First-principles data

| Formula | Symmetry | Method | Result |
|---|---|---|---|
| V3CrSi3 | C2/m | DFT (PBE) | cell volume V 373.5 Å³; number of formula units Z 4; volume per atom 13.34 Å³ |
| MgHBO2 | C2 | r2SCAN+rVV10 | cell volume V (40 atoms) 594.0 Å³; volume per atom 14.85 Å³ |
| Ti5Ru6Al | Immm | hybrid DFT (HSE06) | cell volume V 337.3 Å³; number of formula units Z 2 |
| ZnGa2S4 | R-3m | MACE-MPA-0+D3(BJ) (machine-learned potential) | cell volume V (hexagonal axes) 420.3 Å³; number of formula units Z 3; volume per atom 20.01 Å³ |